Calculated properties

Task: estimate the r2SCAN+rVV10 result for I1 Lu1 O4 (space group Pca2₁, orthorhombic).
Answer: number of electrons in occupied 5d states per Lu atom 1.2, DOS-weighted average of E − E_VBM over occupied Lu 5d states -2.79 eV, number of electrons in occupied 4f states per Lu atom 14, DOS-weighted average of E − E_VBM over occupied Lu 4f states -1.80 eV, number of electrons in occupied 5p states per I atom 2.2 and DOS-weighted average of E − E_VBM over occupied I 5p states -5.99 eV

Q: What does HSEsol give for Nb1 Ni2 Si2 (space group I4/mmm, tetragonal) (lattice parameters set to ZrNi₂Si₂ values)?
A: The lowest zone-center optical phonon frequency (negative if imaginary) is 106.4 1/cm.

Q: What does a fit to the RPA's screening (on r2SCAN's bands) give for Dy1 O6 Tm3 (space group R3, rhombohedral)?
A: The inverse range of the dielectric screening is 1.41 Å⁻¹.

Q: What does GGA-PBEsol give for antifluorite Li2S (space group Fm-3m)?
A: The Poisson's ratio from the Hill-averaged bulk and shear moduli is 0.184, the longitudinal sound velocity vl (polycrystalline) is 7.177 km s⁻¹, the polycrystalline transverse sound velocity is 4.464 km s⁻¹ and the elastic Debye temperature θD is 593.0 K.